r²SCAN predicts that FeNiSb₄ (P2₁, No. 4) (NM calculation) has a density of 8.15 g/cm³, a cohesive energy of 3.27 eV/atom and a states at Fermi level of 0.076 per eV per atom. Experiment gives Fe0.5Ni0.5Sb2 (alloy, loellingite, Pnnm) a density of 8.12 g/cm³.
r²SCAN+rVV10 predicts that Bi₄Te₅ (C2/m, No. 12) has a density of 7.80 g/cm³, an energy above competing phases of 20 meV/atom, a cohesive energy of 2.75 eV/atom and a states at Fermi level of 0.05 per eV per atom.
r²SCAN+rVV10 gives GaSb (gallium antimonide) a density of 5.58 g/cm³, an energy above competing phases of -204 meV/atom and a cohesive energy of 3.11 eV/atom. Experiment gives GaSb (F-43m) a density of 5.613 g/cm³ (zincblende) and a cohesive energy of 2.96 eV per atom (heats of formation).
r²SCAN gives Fe₇Pd₆ (Pbam, No. 55) a density of 9.73 g/cm³, an energy above competing phases of 59 meV/atom, a cohesive energy of 4.45 eV/atom and a states at Fermi level of 0.45 per eV per atom.